r2SCAN+rVV10 predicts that LaRuSb2 (lanthanum ruthenium antimonide) (P4/nmm, no. 129) has a cell volume V (8 atoms) of 200.2 Å³.